First-principles data

PET-OMat-S+D3(BJ) (machine-learned potential) predicts that YInS3 [Cm] has a unit cell volume of 249.4 Å³ and a number of atoms in the cell of 10.

DFT (PBE) gives Ta5WC3 [P31m, no. 157] a unit cell volume (Z = 1) of 123.4 Å³ and a volume per atom of 13.71 Å³.

r2SCAN meta-GGA gives SrLa2Pd9 [R-3m] a unit cell volume (hexagonal axes, 36 atoms) of 696.2 Å³.

r2SCAN meta-GGA gives RbNaBa2P2 [P-4m2, no. 115] a conventional cell volume of 216.1 Å³ and a number of formula units Z of 1.

PET-OMat-S (machine-learned potential) predicts that silver gallium selenide (AgGaSe2) [R-3m, no. 166] has a volume of the unit cell (hexagonal axes) of 299.8 Å³ and a number of formula units Z of 3.

r2SCAN+SOC gives Ba2P [I41/amd] a cell volume V of 586.8 Å³, a number of formula units Z of 4 and a volume per atom of 48.90 Å³.

r2SCAN meta-GGA predicts that parkerite (Ni3Bi2S2) has a unit cell volume (28 atoms) of 515.2 Å³.

r2SCAN+U gives FeTe6O13 [P-1] a unit-cell volume (Z = 2) of 582.0 Å³ and a volume per atom of 14.55 Å³.